Computed values

crystal & symmetry & method & remark & result \\
\hline
orthorhombic LiCaBr3 (lithium calcium bromide) & Imm2 & r2SCAN & - & total spin moment 0.00 μB/formula unit \\
orthorhombic hafnium oxide & Pnma & PBE0 & - & magnetic moment 0.00 μB per formula unit \\
HgCr2Se4 & Fd-3m & vdW-DF3-opt2 & - & magnetic moment per formula unit 6.00 μB \\
rhombohedral SrNi4O8 (strontium nickel oxide) & R-3m & r²SCAN+U & - & magnetic moment per formula unit 0.00 μB \\
tetragonal Fe2PtGe (iron platinum germanide) & I-4m2 & r2SCAN & - & total spin moment 5.8 μB/formula unit \\
half-Heusler ZrIrSb & - & r2SCAN & - & total magnetic moment per formula unit 0.00 μB \\
monoclinic LiPrO2 (lithium praseodymium oxide) & P21/c & HSE06 & 4f moments left out & net magnetic moment 0.00 μB per formula unit \\
orthorhombic Rb2Ca2W3O12 (rubidium calcium tungsten oxide) & P212121 & r2SCAN & - & net moment 0.00 μB/formula unit \\
hexagonal Re3Se2Te4 & P-6m2 & r²SCAN+rVV10 & another spin order may be lower & magnetic moment 2.31 μB/formula unit \\
Tl2NiMnCl6 & P4/mmm & PBE+U & - & total spin moment per formula unit 0.00 μB \\
monoclinic FeW(PO4)2 & P21/m & r²SCAN+U & - & total spin moment per formula unit 0.00 μB \\
Cu2GaFeTe4 & I-4 & mBEEF & other calculations of this phase find no net moment & total magnetic moment 3.35 μB per formula unit \\